When Sc2VCo3 (R-3m) is calculated with DFT (r2SCAN), the principal EFG component V<sub>zz</sub> at the Sc site is 1.91 ×10²¹ V/m², the EFG asymmetry (Sc) is 0.00, the absolute value of eQV_zz/h at the scandium nucleus is 10.2 MHz, the frequency of the uppermost Sc NQR line is 2.18 MHz, the principal EFG component V<sub>zz</sub> at the V site is -1.57 ×10²¹ V/m² and the EFG asymmetry (V) is 0.00. When PtCo3 (Pm-3m) is calculated with EAM (force field), the Hill-averaged shear modulus G<sub>H</sub> is 54.65 GPa, the Hill-averaged Young's modulus is 149.8 GPa, the elastic stiffness c11 is 229.1 GPa, the elastic stiffness c12 is 175.4 GPa, the elastic stiffness c44 is 87.62 GPa and the maximum phonon frequency at Γ (simulation cell) is 278.3 cm⁻¹. We ran DFT (r2SCAN) on Co1 Pd1 Pt2 (R-3m, #166) and found that its interband part of Im ε(ω) at a photon energy of 3 eV is 13 and its interband part of Im ε(ω) at a photon energy of 5 eV is 5.0. When As3 Ga3 Te1 Zn1 (R3m, #160) is calculated with hybrid DFT (HSE06), the computed energy gap is 1.15 eV. We ran r2SCAN with spin–orbit coupling on Ba1 Cu1 Er1 S3 (Cmcm, #63) and found that its Seebeck coefficient S (undoped, DOS scattering, 900 K) is -735 μV/K. We ran DFT (r2SCAN) on Zr2Ni2Zn (Immm) and found that its C<sub>abs</sub>/V of a small sphere in water (400–700 nm) is 15 μm²/μm³ and its C<sub>abs</sub>/V of a small sphere in water (700–1350 nm) is 4.8 μm²/μm³. When Al1 Ba2 In1 Se5 (Cmc2<sub>1</sub>, #36) (at 300 K) is calculated with r2SCAN+rVV10, the median v<sub>g</sub> of heat-carrying phonons along the direction of lowest κ is 1.7 km s⁻¹ and the τ<sub>median</sub> of heat carriers along the axis of smallest κ is 20 ps. We ran DFT (r2SCAN) on Ba<sub>2</sub>YNbO<sub>6</sub> (BYNO) (Fm-3m, #225) and found that its E<sub>form</sub> is -3.40 eV atom⁻¹. When As2 Ni2 Ti1 (P-3m1, #164) is calculated with PBEsol+DMFT, the maximum PM-phase persistent d-shell moment is 0.142 μ_B, the largest instantaneous d-electron local moment is 1.590 μ_B and the m*/m<sub>band</sub> is 1.284. We ran r2SCAN+rVV10 on As2 Ca2 O1 Sr2 (I4/mmm, #139) (at 600 K) and found that its frequency at which the normalised accumulated lattice thermal conductivity for 100 nm crystallites reaches 50% is 73 cm⁻¹ and its frequency at which the normalised accumulated lattice thermal conductivity for 100 nm crystallites reaches 90% is 271 cm⁻¹. We ran DFT (r2SCAN) on ThSiO<sub>4</sub> (thorium silicate) (P2<sub>1</sub>/c, #14) and found that its C46 is -14.2 GPa. We ran DFT (PBEsol) on the titanium tin carbide MAX phase(10-10) surface (P6<sub>3</sub>/mmc, #194) and found that its surface energy γ is 1.73 J/m^2. We ran rev-vdW-DF2 on Hf2TiNbSi8 (C222) and found that its average DOS within approximately ±0.4 eV of the Fermi level is 0.273 states/eV per atom. We ran r2SCAN with spin–orbit coupling on holes in AgInTeS4 (Imma) (remark: The undoped crystal's own electrons and holes change the coefficient by 10 μV/K or more up to 10¹⁸ per cm³ at 600 K and up to 10¹⁹ at 900 K, and the second set's often at heavier doping and lower temperature too. Those values, of which some even have their sign reversed, hang on the gap, and on giving electrons and holes the same relaxation time. r2SCAN usually makes a gap too narrow. HSE06 gives these bands a gap of 1.16 eV) and found that its Seebeck coefficient (1e+18 cm⁻³ doping, 300 K) is 707 μV/K, its Seebeck coefficient (1e+19 cm⁻³ doping, 300 K) is 509 μV/K, its Seebeck coefficient (1e+20 cm⁻³ doping, 300 K) is 311 μV/K and its Seebeck coefficient (1e+21 cm⁻³ doping, 300 K) is 119 μV/K. We ran DFT (r2SCAN) on AlTa4S8 (P63/mmc) and found that its principal EFG component V<sub>zz</sub> at the Al site is -0.81 ×10²¹ V/m², its EFG asymmetry (Al) is 0.00, its absolute value of eQV_zz/h at the aluminum nucleus is 2.87 MHz and its frequency of the uppermost Al NQR line is 0.861 MHz. When orthorhombic Cu<sub>3</sub>Sn(100) on tetragonal AgYTe<sub>2</sub>(100) is calculated with r2SCAN+rVV10 (remark: this method failed a lab check: work of separation), the ideal work of separation (W<sub>sep</sub>) is 0.86 J/m^2. We ran DFT (r2SCAN) on Ba2 Ga3 Pt4 Sc1 (P-4m2, #115) and found that its average Bader volume of Ba is 24.4 Å^3, its average Bader volume of Sc is 11.9 Å^3, its average Bader volume of Pt is 26.9 Å^3 and its average Bader volume of Ga is 16.0 Å^3. When Am1 O4 Sr1 (Pbcm, #57) is calculated with DFT (r2SCAN), the E<sub>form</sub> is -2.62 eV atom⁻¹. We ran r2SCAN with spin–orbit coupling on Ba1 O8 P2 Pd1 (C2/m, #12) (remark: The undoped crystal's own electrons and holes change the coefficient by 10 μV/K or more up to 10¹⁸ per cm³ at 900 K, and the second set's often at heavier doping and lower temperature too. Those values hang on the gap, and on giving electrons and holes the same relaxation time. r2SCAN usually makes a gap too narrow. HSE06 gives these bands a gap of 2.62 eV) and found that its undoped electrical conductivity over relaxation time along the best-conducting direction at 600 K is 0.00012 ×10¹⁸ per Ω m s, its undoped electrical conductivity over relaxation time along the best-conducting direction at 900 K is 0.012 ×10¹⁸ per Ω m s, its intrinsic conductivity per relaxation time σ/τ at 600 K along the second most conductive axis is 3e-05 ×10¹⁸ per Ω m s, its intrinsic conductivity per relaxation time σ/τ at 900 K along the second most conductive axis is 0.0029 ×10¹⁸ per Ω m s, its undoped σ/τ along the least conducting axis at 600 K is 5.6e-06 ×10¹⁸ per Ω m s and its undoped σ/τ along the least conducting axis at 900 K is 0.00044 ×10¹⁸ per Ω m s. We ran DFT (r2SCAN) on Ba3 O4 Sr1 (Cmmm, #65) (remark: without LO-TO splitting) and found that its maximum zone-center phonon frequency (no LO-TO splitting) is 417 cm⁻¹. When hole carriers in ZnSe<sub>2</sub>O<sub>5</sub> (zinc diselenite) (Pbcn, #60) is calculated with r2SCAN with spin–orbit coupling, the Seebeck coefficient (1e+18 cm⁻³ doping, 600 K) is 653 μV/K, the Seebeck coefficient (1e+19 cm⁻³ doping, 600 K) is 455 μV/K, the Seebeck coefficient (1e+20 cm⁻³ doping, 600 K) is 260 μV/K and the Seebeck coefficient (1e+21 cm⁻³ doping, 600 K) is 90 μV/K. When CoSbS (P213) is calculated with DFT (r2SCAN), the effective mass of electrons is 2.70 m0. When HfTe<sub>5</sub> (hafnium pentatelluride) (Cm, #8) is calculated with r2SCAN shifted to the HSE06 gap with spin–orbit coupling, the computed absorption threshold measured from the band-gap energy is 0.31 eV, the photon energy at which the direct absorption coefficient reaches 10 μm⁻¹ is 0.90 eV, the direct optical absorption coefficient α at λ = 589 nm is 61 per μm and the theoretical maximum power conversion efficiency of a 0.5 μm thick solar cell from direct absorption is 4.9 %. We ran r2SCAN with spin–orbit coupling on hole carriers in Cd1 Mg1 S4 Zn2 (I-42m, #121) and found that its Seebeck coefficient (1e+18 cm⁻³ doping, 900 K) is 773 μV/K, its Seebeck coefficient (1e+19 cm⁻³ doping, 900 K) is 574 μV/K, its Seebeck coefficient (1e+20 cm⁻³ doping, 900 K) is 377 μV/K and its Seebeck coefficient (1e+21 cm⁻³ doping, 900 K) is 189 μV/K. When Ba2CmO4 (Pbam) is calculated with DFT (r2SCAN), the effective mass of electrons is 3.50 m0. We ran DFT (r2SCAN) on NaYSiO<sub>4</sub> (sodium yttrium orthosilicate) (Pnma, #62) and found that its average on-site force constant of Na is 64 N/m, its average on-site force constant of Y is 251 N/m, its average on-site force constant of Si is 727 N/m and its average on-site force constant of O is 272 N/m. We ran DFT (r2SCAN) on In7 Sr2 Zn1 (P-4m2, #115) and found that its interband part of Im ε(ω) at a photon energy of 3 eV is 16 and its interband part of Im ε(ω) at a photon energy of 5 eV is 3.4. We ran r2SCAN+rVV10 on BiPtGaSe4 (Pnma) (no spin) and found that its E<sub>form</sub> is -0.49 eV atom⁻¹. When As1 Nb1 Sc1 (Pnma, #62) is calculated with DFT (r2SCAN), the mean imaginary part of the interband dielectric function from 800 to 2500 nm is 26. We ran DFT (r2SCAN) on PtGeTe (Pbca) and found that its principal EFG component V<sub>zz</sub> at the Ge site is 11.8 ×10²¹ V/m², its EFG asymmetry (Ge) is 0.34, its absolute value of eQV_zz/h at the germanium nucleus is 56.1 MHz, its frequency of the uppermost Ge NQR line is 9.27 MHz, its principal EFG component V<sub>zz</sub> at the Te site is 6.28 ×10²¹ V/m² and its EFG asymmetry (Te) is 0.58. We ran DFT (r2SCAN) on Cd1 Ni1 Th1 (Cmcm, #63) and found that its absolute value of eQV_zz/h at the nickel nucleus is 27.0 MHz, its frequency of the uppermost Ni NQR line is 13.8 MHz, its principal EFG component V<sub>zz</sub> at the Cd site is -9.41 ×10²¹ V/m² and its EFG asymmetry (Cd) is 0.43. We ran r2SCAN+rVV10 on C<sub>7</sub>H<sub>15</sub>NO<sub>4</sub> (P2<sub>1</sub>, #4) and found that its energy above hull (E<sub>hull</sub>) is 137 meV atom⁻¹, its atomization energy per atom is 4.34 eV atom⁻¹ and its crystallographic density D<sub>x</sub> is 1.48 g/cm^3.